Simulation summary

crystal & symmetry & theory & result \\
\hline
HfSe2 & P63/mmc & PBE+D3(BJ) & unit cell volume 144.8 Å³; number of formula units Z 2 \\
W4Mo3 & Fmmm & EAM (force field) & unit cell volume 443.6 Å³; number of atoms in the cell 28; volume per atom 15.84 Å³ \\
ordered HgSe0.5Te0.5 & Pmn2_1 & Stillinger-Weber (force field) & unit cell volume (8 atoms) 246.5 Å³ \\
YLuTa2N4O2 & Fmm2 & r2SCAN meta-GGA & unit cell volume (Z = 4) 487.0 Å³; volume per atom 12.18 Å³ \\